Calculated properties

We ran r2SCAN + spin-orbit coupling on Sc2MoCr in P4mm and found that its Cr orbital moment for magnetization along the c axis is -0.010 μ_B and its orbital moment per Cr atom (M ∥ a) is -0.015 μ_B.

We ran rev-vdW-DF2 on Ga2TeS in P2/m and found that its computed band gap E<sub>g</sub> is 0.25 eV.

When a-Ti-Ta-Nb-Ba-O (cation ratio Ti:Ta:Nb:Ba = 61:28:6:5) is calculated with r2SCAN with HSE06's shift (remark: a learned potential made the glass), the computed optical band gap E<sub>g</sub> from the Tauc plot is 4.173 eV and the index of refraction at 633 nm is 2.276.

When C6H16I4N2Pb in P21/c is calculated with r2SCAN+rVV10, the distance between the nearest nitrogen and hydrogen atoms is 1.03 Å, the distance between the nearest hydrogen and carbon atoms is 1.08 Å, the distance between the nearest hydrogen and iodine atoms is 2.50 Å and the distance between the nearest lead and iodine atoms is 3.19 Å.